Compound & Space group & Theory & Cell volume (hexagonal axes) [Å³] & Number of formula units Z \\
\hline
rhombohedral GeI$_2$ & #166 & r2SCAN+D4 & 328.1 & 3 \\